Simulation summary

formula  symmetry  theory  magnetic moment [μB/formula unit]
FeNbRbS3  P2_1/m, No. 11  r2SCAN  0.00